{"compound": "KInTe2", "space_group": "I4/mcm", "system": "electrons", "method": "HSE06+SOC", "Seebeck coefficient at 600 K (doping 1e+18 per cm³) [μV/K]": -462, "Seebeck coefficient at 600 K (doping 1e+19 per cm³) [μV/K]": -275, "Seebeck coefficient at 600 K (doping 1e+20 per cm³) [μV/K]": -150, "Seebeck coefficient at 600 K (doping 1e+21 per cm³) [μV/K]": -73}
{"compound": "CdN2Si", "space_group": "I-42d, no. 122", "system": "hole-type charge carriers", "method": "r2SCAN+SOC", "Seebeck coefficient at 600 K (doping 1e+18 per cm³) [μV/K]": 756, "Seebeck coefficient at 600 K (doping 1e+19 per cm³) [μV/K]": 558, "Seebeck coefficient at 600 K (doping 1e+20 per cm³) [μV/K]": 362, "Seebeck coefficient at 600 K (doping 1e+21 per cm³) [μV/K]": 189}
{"compound": "O9Ta3Y", "space_group": "P2_1/m, no. 11", "system": "hole-type charge carriers", "method": "HSE06+SOC", "Seebeck coefficient at 600 K (doping 1e+18 per cm³) [μV/K]": 804, "Seebeck coefficient at 600 K (doping 1e+19 per cm³) [μV/K]": 605, "Seebeck coefficient at 600 K (doping 1e+20 per cm³) [μV/K]": 407, "Seebeck coefficient at 600 K (doping 1e+21 per cm³) [μV/K]": 210}
{"compound": "Br6Na3Sm", "space_group": "R-3, no. 148", "system": "n-type carriers", "method": "DFT-HSE06", "Seebeck coefficient at 600 K (doping 1e+18 per cm³) [μV/K]": -788, "Seebeck coefficient at 600 K (doping 1e+19 per cm³) [μV/K]": -589, "Seebeck coefficient at 600 K (doping 1e+20 per cm³) [μV/K]": -391, "Seebeck coefficient at 600 K (doping 1e+21 per cm³) [μV/K]": -192}
{"compound": "GaInO5Sn", "space_group": "P2/m, no. 10", "system": "hole-type charge carriers", "method": "r2SCAN+SOC", "remark": "The holes are so heavy that they may hop rather than move in bands, which the calculation assumes", "Seebeck coefficient at 600 K (doping 1e+18 per cm³) [μV/K]": 846, "Seebeck coefficient at 600 K (doping 1e+19 per cm³) [μV/K]": 648, "Seebeck coefficient at 600 K (doping 1e+20 per cm³) [μV/K]": 450, "Seebeck coefficient at 600 K (doping 1e+21 per cm³) [μV/K]": 252}
{"compound": "CsC4O3N2H4I", "space_group": "P-1", "system": "electrons", "method": "r2SCAN+SOC", "remark": "The electrons are so heavy that they may hop rather than move in bands, which the calculation assumes", "Seebeck coefficient at 600 K (doping 1e+18 per cm³) [μV/K]": -738, "Seebeck coefficient at 600 K (doping 1e+19 per cm³) [μV/K]": -539, "Seebeck coefficient at 600 K (doping 1e+20 per cm³) [μV/K]": -340, "Seebeck coefficient at 600 K (doping 1e+21 per cm³) [μV/K]": -136}
{"compound": "LiS2Sb", "space_group": "C2/c, no. 15", "system": "hole-type charge carriers", "method": "HSE06+SOC", "Seebeck coefficient at 600 K (doping 1e+18 per cm³) [μV/K]": 436, "Seebeck coefficient at 600 K (doping 1e+19 per cm³) [μV/K]": 244, "Seebeck coefficient at 600 K (doping 1e+20 per cm³) [μV/K]": 94}
{"compound": "wurtzite aluminium phosphide", "space_group": "P6_3mc, no. 186", "system": "n-type carriers", "method": "HSE06+SOC", "Seebeck coefficient at 600 K (doping 1e+18 per cm³) [μV/K]": -628, "Seebeck coefficient at 600 K (doping 1e+19 per cm³) [μV/K]": -431, "Seebeck coefficient at 600 K (doping 1e+20 per cm³) [μV/K]": -246, "Seebeck coefficient at 600 K (doping 1e+21 per cm³) [μV/K]": -107}
{"compound": "B2LaO6Sc", "space_group": "R-3, no. 148", "system": "hole-type charge carriers", "method": "r2SCAN+SOC", "Seebeck coefficient at 600 K (doping 1e+18 per cm³) [μV/K]": 815, "Seebeck coefficient at 600 K (doping 1e+19 per cm³) [μV/K]": 616, "Seebeck coefficient at 600 K (doping 1e+20 per cm³) [μV/K]": 419, "Seebeck coefficient at 600 K (doping 1e+21 per cm³) [μV/K]": 224}
{"compound": "Pb6S5", "space_group": "C2/m, no. 12", "system": "hole-type charge carriers", "method": "r2SCAN+SOC", "remark": "The undoped crystal's own electrons and holes change the coefficient by 10 μV/K or more up to 10²⁰ per cm³ at 300 K, up to 10²⁰ at 600 K and up to 10²¹ at 900 K, and the second set's often at heavier doping and lower temperature too. Those values, of which some even have their sign reversed, hang on the overlap, and on giving electrons and holes the same relaxation time. r2SCAN can close a real gap. HSE06 gives these bands no gap", "Seebeck coefficient at 600 K (doping 1e+18 per cm³) [μV/K]": -14, "Seebeck coefficient at 600 K (doping 1e+19 per cm³) [μV/K]": -12, "Seebeck coefficient at 600 K (doping 1e+20 per cm³) [μV/K]": 2, "Seebeck coefficient at 600 K (doping 1e+21 per cm³) [μV/K]": 44}
{"compound": "AgS3SrY", "space_group": "C2/m, no. 12", "system": "hole-type charge carriers", "method": "r2SCAN+SOC", "Seebeck coefficient at 600 K (doping 1e+18 per cm³) [μV/K]": 580, "Seebeck coefficient at 600 K (doping 1e+19 per cm³) [μV/K]": 382, "Seebeck coefficient at 600 K (doping 1e+20 per cm³) [μV/K]": 186, "Seebeck coefficient at 600 K (doping 1e+21 per cm³) [μV/K]": 24}
{"compound": "Ca2P3Zn2", "space_group": "C2/m, no. 12", "system": "n-type carriers", "method": "HSE06+SOC", "Seebeck coefficient at 600 K (doping 1e+18 per cm³) [μV/K]": -585, "Seebeck coefficient at 600 K (doping 1e+19 per cm³) [μV/K]": -387, "Seebeck coefficient at 600 K (doping 1e+20 per cm³) [μV/K]": -192, "Seebeck coefficient at 600 K (doping 1e+21 per cm³) [μV/K]": -26}
{"compound": "FO4PTi", "space_group": "C2/c, no. 15", "system": "hole-type charge carriers", "method": "HSE06+SOC", "Seebeck coefficient at 600 K (doping 1e+18 per cm³) [μV/K]": 818, "Seebeck coefficient at 600 K (doping 1e+19 per cm³) [μV/K]": 620, "Seebeck coefficient at 600 K (doping 1e+20 per cm³) [μV/K]": 422, "Seebeck coefficient at 600 K (doping 1e+21 per cm³) [μV/K]": 225}
{"compound": "CuLuO2", "space_group": "R-3m, no. 166", "system": "hole-type charge carriers", "method": "r2SCAN+SOC", "Seebeck coefficient at 600 K (doping 1e+18 per cm³) [μV/K]": 848, "Seebeck coefficient at 600 K (doping 1e+19 per cm³) [μV/K]": 650, "Seebeck coefficient at 600 K (doping 1e+20 per cm³) [μV/K]": 451, "Seebeck coefficient at 600 K (doping 1e+21 per cm³) [μV/K]": 253}
{"compound": "indium(III) fluoride (InF3)", "space_group": "R-3c, no. 167", "system": "n-type carriers", "method": "r2SCAN+SOC", "Seebeck coefficient at 600 K (doping 1e+18 per cm³) [μV/K]": -495, "Seebeck coefficient at 600 K (doping 1e+19 per cm³) [μV/K]": -299, "Seebeck coefficient at 600 K (doping 1e+20 per cm³) [μV/K]": -125}
{"compound": "CuO3Y", "space_group": "Pbcm, no. 57", "system": "hole-type charge carriers", "method": "r2SCAN+SOC", "remark": "The undoped crystal's own electrons and holes change the coefficient by 10 μV/K or more up to 10¹⁸ per cm³ at 900 K, and the second set's often at heavier doping and lower temperature too. Those values hang on the gap, and on giving electrons and holes the same relaxation time. r2SCAN usually makes a gap too narrow", "Seebeck coefficient at 600 K (doping 1e+18 per cm³) [μV/K]": 735, "Seebeck coefficient at 600 K (doping 1e+19 per cm³) [μV/K]": 537, "Seebeck coefficient at 600 K (doping 1e+20 per cm³) [μV/K]": 342, "Seebeck coefficient at 600 K (doping 1e+21 per cm³) [μV/K]": 164}
{"compound": "Bi2Se7Sn4", "space_group": "C2/m, no. 12", "system": "hole-type charge carriers", "method": "r2SCAN+SOC", "remark": "The undoped crystal's own electrons and holes change the coefficient by 10 μV/K or more up to 10²⁰ per cm³ at 300 K, up to 10²⁰ at 600 K and up to 10²¹ at 900 K, and the second set's often at heavier doping and lower temperature too. Those values, of which some even have their sign reversed, hang on the overlap, and on giving electrons and holes the same relaxation time. r2SCAN can close a real gap. HSE06 gives these bands no gap", "Seebeck coefficient at 600 K (doping 1e+18 per cm³) [μV/K]": -48, "Seebeck coefficient at 600 K (doping 1e+19 per cm³) [μV/K]": -45, "Seebeck coefficient at 600 K (doping 1e+20 per cm³) [μV/K]": -12, "Seebeck coefficient at 600 K (doping 1e+21 per cm³) [μV/K]": 50}
{"compound": "ε-Bi2O3", "space_group": "Pccn", "system": "electrons", "method": "HSE06+SOC", "Seebeck coefficient at 600 K (doping 1e+18 per cm³) [μV/K]": -543, "Seebeck coefficient at 600 K (doping 1e+19 per cm³) [μV/K]": -347, "Seebeck coefficient at 600 K (doping 1e+20 per cm³) [μV/K]": -169, "Seebeck coefficient at 600 K (doping 1e+21 per cm³) [μV/K]": -61}
{"compound": "Rh3Si2Y", "space_group": "P6/mmm, no. 191", "system": "n-type carriers", "method": "r2SCAN+SOC", "remark": "The undoped crystal's own electrons and holes change the coefficient by 10 μV/K or more up to 10²¹ per cm³ at 300 K, up to 10²¹ at 600 K and up to 10²¹ at 900 K, and the second set's often at heavier doping and lower temperature too. Those values hang on the overlap, and on giving electrons and holes the same relaxation time. HSE06 gives these bands no gap", "Seebeck coefficient at 600 K (doping 1e+18 per cm³) [μV/K]": -6, "Seebeck coefficient at 600 K (doping 1e+19 per cm³) [μV/K]": -6, "Seebeck coefficient at 600 K (doping 1e+20 per cm³) [μV/K]": -6, "Seebeck coefficient at 600 K (doping 1e+21 per cm³) [μV/K]": -8}
{"compound": "AgLa2OP2", "space_group": "C2/m, no. 12", "system": "hole-type charge carriers", "method": "r2SCAN+SOC", "remark": "The undoped crystal's own electrons and holes change the coefficient by 10 μV/K or more up to 10¹⁹ per cm³ at 600 K and up to 10²⁰ at 900 K, and the second set's often at heavier doping and lower temperature too. Those values hang on the gap, and on giving electrons and holes the same relaxation time. r2SCAN usually makes a gap too narrow. HSE06 gives these bands a gap of 0.57 eV", "Seebeck coefficient at 600 K (doping 1e+18 per cm³) [μV/K]": 77, "Seebeck coefficient at 600 K (doping 1e+19 per cm³) [μV/K]": 313, "Seebeck coefficient at 600 K (doping 1e+20 per cm³) [μV/K]": 178, "Seebeck coefficient at 600 K (doping 1e+21 per cm³) [μV/K]": 45}
{"compound": "Ag2BInS4", "space_group": "I-4, no. 82", "system": "hole-type charge carriers", "method": "HSE06+SOC", "Seebeck coefficient at 600 K (doping 1e+18 per cm³) [μV/K]": 706, "Seebeck coefficient at 600 K (doping 1e+19 per cm³) [μV/K]": 508, "Seebeck coefficient at 600 K (doping 1e+20 per cm³) [μV/K]": 314, "Seebeck coefficient at 600 K (doping 1e+21 per cm³) [μV/K]": 148}
{"compound": "VSbO5", "space_group": "C2/c", "system": "holes", "method": "HSE06+SOC", "Seebeck coefficient at 600 K (doping 1e+18 per cm³) [μV/K]": 786, "Seebeck coefficient at 600 K (doping 1e+19 per cm³) [μV/K]": 588, "Seebeck coefficient at 600 K (doping 1e+20 per cm³) [μV/K]": 390, "Seebeck coefficient at 600 K (doping 1e+21 per cm³) [μV/K]": 189}
{"compound": "Al2S5Zn2", "space_group": "P2_1, no. 4", "system": "n-type carriers", "method": "r2SCAN+SOC", "Seebeck coefficient at 600 K (doping 1e+18 per cm³) [μV/K]": -463, "Seebeck coefficient at 600 K (doping 1e+19 per cm³) [μV/K]": -277, "Seebeck coefficient at 600 K (doping 1e+20 per cm³) [μV/K]": -165}
{"compound": "lanthanum oxynitrate (LaO(NO3))", "space_group": "Pcca, no. 54", "system": "n-type carriers", "method": "HSE06+SOC", "remark": "The electrons are so heavy that they may hop rather than move in bands, which the calculation assumes", "Seebeck coefficient at 600 K (doping 1e+18 per cm³) [μV/K]": -817, "Seebeck coefficient at 600 K (doping 1e+19 per cm³) [μV/K]": -619, "Seebeck coefficient at 600 K (doping 1e+20 per cm³) [μV/K]": -420, "Seebeck coefficient at 600 K (doping 1e+21 per cm³) [μV/K]": -221}